First-principles data

Calculations on Cu₅Al₃ in #65 with r²SCAN yield a colour parameter L* of 81, a CIELAB a* of -2, a CIELAB b* of -2 and a C* (CIELAB color) of 2.
With r²SCAN, we obtain for ScW₅Mo₆ in #71 a colour parameter L* of 79, a CIELAB a* of 2, a CIELAB b* of 1 and a C* (CIELAB color) of 2.
With r²SCAN, we obtain for Pt₂Ag₃Au₃ in #71 a colour parameter L* of 82, a CIELAB a* of 2, a CIELAB b* of 4 and a C* (CIELAB color) of 5.
Calculations on Sr₃Mg₄In₂ in #12 with r²SCAN yield a colour parameter L* of 79, a CIELAB a* of 7, a CIELAB b* of 7 and a C* (CIELAB color) of 10.
With r²SCAN, we obtain for YNiSn4 in Cmmm a colour parameter L* of 81, a CIELAB a* of 2, a CIELAB b* of 3 and a C* (CIELAB color) of 3.
Calculations on La₆PSe₅ in #12 with r2SCAN+rVV10 yield a colour parameter L* of 44, a CIELAB a* of 3, a CIELAB b* of -5 and a C* (CIELAB color) of 6.
With r²SCAN, we obtain for RuO3 in P6322 a colour parameter L* of 76, a CIELAB a* of 4, a CIELAB b* of -5 and a C* (CIELAB color) of 7.
Calculations on Sc₅PtAl₄ in #123 with r²SCAN yield a colour parameter L* of 81, a CIELAB a* of -1, a CIELAB b* of 5 and a C* (CIELAB color) of 5.
With r²SCAN, we obtain for TbFe₂Ge₂ in #139 a colour parameter L* of 73, a CIELAB a* of 4, a CIELAB b* of 5 and a C* (CIELAB color) of 6.
Calculations on La₂MgCoSn in #123 with r²SCAN yield a colour parameter L* of 74, a CIELAB a* of 0.00, a CIELAB b* of 1 and a C* (CIELAB color) of 1.
Calculations on Ag₂Au₂Ge in #12 with r²SCAN yield a colour parameter L* of 85, a CIELAB a* of 2, a CIELAB b* of 2 and a C* (CIELAB color) of 3.
With r²SCAN, we obtain for Pd2ZnIn4 in R-3m a colour parameter L* of 88, a CIELAB a* of 3, a CIELAB b* of -1 and a C* (CIELAB color) of 3.
Calculations on MgPd₄PtAs in #123 with r²SCAN yield a colour parameter L* of 82, a CIELAB a* of 1, a CIELAB b* of 4 and a C* (CIELAB color) of 5.
Calculations on Ag₁₂Zn₃Ga in #123 with r²SCAN yield a colour parameter L* of 93, a CIELAB a* of 0.00, a CIELAB b* of 4 and a C* (CIELAB color) of 4.
With r²SCAN, we obtain for Y₂Ni₃IrSi₄ in #115 a colour parameter L* of 74, a CIELAB a* of 2, a CIELAB b* of 3 and a C* (CIELAB color) of 3.
Calculations on La₈P₃Te₄Se in #166 with r2SCAN+rVV10 yield a colour parameter L* of 53, a CIELAB a* of -8, a CIELAB b* of -7 and a C* (CIELAB color) of 11.
With r²SCAN, we obtain for Y₂CuAg₃ in #99 a colour parameter L* of 76, a CIELAB a* of -2, a CIELAB b* of -1 and a C* (CIELAB color) of 2.
With r²SCAN, we obtain for YPd₂Ge in #62 a colour parameter L* of 78, a CIELAB a* of -2, a CIELAB b* of 7 and a C* (CIELAB color) of 8.
Calculations on scandium trialuminide in #166 with r²SCAN yield a colour parameter L* of 82, a CIELAB a* of -1, a CIELAB b* of 1 and a C* (CIELAB color) of 1.
Calculations on ZrPd₃Ge₂ in #26 with r²SCAN yield a colour parameter L* of 74, a CIELAB a* of 0.00, a CIELAB b* of -1 and a C* (CIELAB color) of 1.
With r²SCAN, we obtain for Sc₂HfIr₃ in #123 a colour parameter L* of 74, a CIELAB a* of 7, a CIELAB b* of 10 and a C* (CIELAB color) of 12.
Calculations on Nb₅S₂ in #15 with r²SCAN yield a colour parameter L* of 80, a CIELAB a* of 0.00, a CIELAB b* of 1 and a C* (CIELAB color) of 1.
Calculations on Sm2ReC2 in Pnma with r²SCAN yield a colour parameter L* of 72, a CIELAB a* of -3, a CIELAB b* of 4 and a C* (CIELAB color) of 5.
Calculations on MgPt2Au in P4/mmm with r²SCAN yield a colour parameter L* of 81, a CIELAB a* of 4, a CIELAB b* of -2 and a C* (CIELAB color) of 4.
With r²SCAN, we obtain for CaRh₂Ge in #194 a colour parameter L* of 83, a CIELAB a* of -4, a CIELAB b* of 7 and a C* (CIELAB color) of 8.
Calculations on BaPdCu in #187 with r²SCAN yield a colour parameter L* of 72, a CIELAB a* of -2, a CIELAB b* of -3 and a C* (CIELAB color) of 3.
With r²SCAN, we obtain for BiSc₆Se₂S₃ in #12 a colour parameter L* of 67, a CIELAB a* of 3, a CIELAB b* of 8 and a C* (CIELAB color) of 9.
Calculations on Zr₂Au₃Al₄ in #64 with r²SCAN yield a colour parameter L* of 75, a CIELAB a* of 0.00, a CIELAB b* of 1 and a C* (CIELAB color) of 1.
Calculations on TiV₆Mn₂ in #12 with r²SCAN yield a colour parameter L* of 82, a CIELAB a* of -1, a CIELAB b* of 2 and a C* (CIELAB color) of 3.
With r²SCAN, we obtain for C15 NaPt₂ in #227 a colour parameter L* of 89, a CIELAB a* of -2, a CIELAB b* of 7 and a C* (CIELAB color) of 8.
With r²SCAN, we obtain for Ni9AlSb2 in P4/mmm a colour parameter L* of 84, a CIELAB a* of 0.00, a CIELAB b* of 10 and a C* (CIELAB color) of 10.
Calculations on MnRh₃In₂ in #164 with r²SCAN yield a colour parameter L* of 76, a CIELAB a* of 1, a CIELAB b* of 4 and a C* (CIELAB color) of 4.